First-principles data

germanium-oxygen glass (33.3 at.% Ge and 66.7 at.% O), Sb atom occupying a Ge site, site-averaged, EF at the VBM, relative to rhombohedral Sb and Ge
functional: r2SCAN meta-GGA
remark: the same calculation in HSE06 failed its lab check; a learned potential made the glass
formation energy for q = +1: 0.03 eV
formation energy for q = 0: 2.32 eV
formation energy for q = -1: 4.59 eV